Calculated properties

* CsScOS (space group Pmm2, No. 25): GGA-PBE cell volume 108.1 Å³, number of formula units Z 1
* Hg₄Cd₄Se₄TeS₃ (space group Imm2, No. 44): MACE-MPA-0+D3(BJ) (machine-learned potential) unit cell volume 916.2 Å³, number of formula units Z 2